Simulation summary

compound & symmetry & functional & bulk modulus [GPa] \\
\hline
Hg4 S2 Se1 Te1 & P3m1, No. 156 & Stillinger-Weber (force field) & 55 \\